Simulation summary

| Compound | Symmetry | Case | Theory | Remark | Maximum zone-center phonon frequency (no LO-TO splitting) [cm⁻¹] |
|---|---|---|---|---|---|
| SnKH | #40 | -3% biaxial strain in the (001) plane, other dimensions held | DFT (LDA) | without LO-TO splitting | 1504 |